Calculated properties

AgPt2Sc (P4/mmm) by WC → cell volume (Z = 1) 64.11 Å³
CaF6Re (R-3) by r²SCAN → volume of the conventional unit cell (hexagonal axes) 395.8 Å³, number of atoms in the cell 24
BrClCs2 (P4/mmm) by PBE → unit-cell volume (4 atoms) 159.0 Å³
AgO5SSc (C2/c) by MACE-MPA-0 (machine-learned potential) → cell volume V (32 atoms) 443.3 Å³
Li4Y3US8 (R-3m) by r²SCAN → cell volume V (hexagonal axes) 994.6 Å³, number of formula units Z 3
BaIn2Y (P4/mmm) by r2SCAN+SOC → unit cell volume 127.8 Å³, number of formula units Z 1
Ge2La2Te (R-3m) by LDA → cell volume V (hexagonal axes, 15 atoms) 400.1 Å³
LiYbCu2P2 (P-3m1) by PBEsol → volume of the unit cell (Z = 1) 85.51 Å³
ZnPtF6 (R-3) by PET-OMat-S (machine-learned potential) → unit cell volume (hexagonal axes, Z = 3) 317.5 Å³
Mo2NbTi2 (R-3m) by r²SCAN → unit cell volume (hexagonal axes) 246.4 Å³, number of atoms in the cell 15
BiLiSi2Sr5 (Imm2) by r²SCAN → volume of the conventional unit cell 673.7 Å³, number of formula units Z 2
Bi2O4Pd (P4/ncc) by HSE06 → volume of the conventional unit cell 450.2 Å³, number of atoms in the cell 28
CoMgSb6 (Pmmm) by r2SCAN+rVV10 → conventional cell volume (Z = 8) 1709 Å³
TaNbCo4 (P-3m1) by PET-OMat-S (machine-learned potential) → unit-cell volume 151.8 Å³, number of formula units Z 2, volume per atom 12.65 Å³
O5VW (Pmc21) by SevenNet-0 (machine-learned potential) → cell volume (14 atoms) 240.7 Å³
HfPd9In2 (P4/mmm) by r²SCAN → unit cell volume 191.3 Å³, number of atoms in the cell 12
Hg3SSe2TeZn (Pmm2) by HSE06 → unit cell volume (8 atoms) 224.4 Å³, volume per atom 28.05 Å³
CdMgSr10 (I4/mmm) by r²SCAN → unit cell volume 1183 Å³, number of formula units Z 2, volume per atom 49.28 Å³
IrO4Ta (C2/m) by HSE06 → unit cell volume (Z = 4) 314.5 Å³
Ba4Cd (P-1) by MACE-MPA-0 (machine-learned potential) → volume of the conventional unit cell 263.1 Å³, number of atoms in the cell 5
Mg2O4Si (Cmc21) by SevenNet-l3i5 (machine-learned potential) → volume of the unit cell (Z = 4) 251.5 Å³, volume per atom 8.981 Å³
LaIr4B4 (P42/n) by r²SCAN → unit cell volume (Z = 2) 235.8 Å³
Sr2SeH2 (I4/mmm) by LDA → unit-cell volume 187.8 Å³, number of atoms in the cell 10, volume per atom 18.78 Å³
Ca2CuO3 (Immm) by r²SCAN → unit cell volume 148.8 Å³, number of atoms in the cell 12
Ag2HgSnSTe3 (Cm) by r²SCAN → unit cell volume (Z = 2) 501.6 Å³, volume per atom 31.35 Å³
V2Os (P-3m1) by r²SCAN → unit cell volume (3 atoms) 40.45 Å³
FMoN (P63mc) by r2SCAN+D4 → unit cell volume (6 atoms) 73.08 Å³
VCrMoMn (P42/mmc) by SevenNet-l3i5 (machine-learned potential) → unit cell volume (8 atoms) 103.3 Å³, volume per atom 12.91 Å³
VRuSi (F-43m) by r²SCAN → volume of the unit cell 184.4 Å³, number of atoms in the cell 12
Sr2MoWO8 (I-4) by PBEsol → conventional cell volume (24 atoms) 346.8 Å³
Cl6NbS2Ta (Cc) by r2SCAN+rVV10 → cell volume V 978.8 Å³, number of formula units Z 4
HfZrSe4 (P21/m) by PBEsol → volume of the conventional unit cell 318.7 Å³, number of formula units Z 2